| crystal | method | remark | κAF at 300 K [W m⁻¹ K⁻¹] | thermal diffusivity α at 300 K [mm²/s] |
|---|---|---|---|---|
| amorphous 57.5Al2O3–42.5GeO2 (mol%) | r2SCAN+rVV10 | a learned potential made the glass; this method failed its lab check; its conductivities tend to be low | 1.18 | 0.483 |